We ran r2SCAN+rVV10 on MnTe4Y2 (Fd-3m) and found that its highest lattice vibrational frequency is 205 cm-1, its maximum ω_LO(Γ) is 205 cm-1, its average phonon frequency is 114 cm-1, its Debye temperature from the first moment of the phonon density of states is 219 K, its widest phononic band gap is 10 cm-1 and its zero-point vibrational energy (ZPVE) is 21.3 meV/atom.
When Br2Yb (Pbcn) is calculated with r2SCAN+rVV10, the highest lattice vibrational frequency is 173 cm-1, the maximum ω_LO(Γ) is 173 cm-1, the average phonon frequency is 93 cm-1, the Debye temperature from the first moment of the phonon density of states is 178 K, the widest phononic band gap is 0 cm-1 and the zero-point vibrational energy (ZPVE) is 17.2 meV/atom.
We ran r2SCAN+rVV10 on CuNi(CN)4 (Cmcm) and found that its highest lattice vibrational frequency is 2267 cm-1, its average phonon frequency is 564 cm-1, its Debye temperature from the first moment of the phonon density of states is 1081 K, its widest phononic band gap is 1595 cm-1, its zero-point vibrational energy (ZPVE) is 104.8 meV/atom and its specific isochoric heat capacity c_v at T = 298 K is 0.773 kJ/(kg K).
When C4Ni3O12Sr (R32) is calculated with r2SCAN+U, the highest lattice vibrational frequency is 1608 cm-1, the maximum ω_LO(Γ) is 1608 cm-1, the average phonon frequency is 560 cm-1, the Debye temperature from the first moment of the phonon density of states is 1075 K, the widest phononic band gap is 288 cm-1 and the zero-point vibrational energy (ZPVE) is 104.2 meV/atom.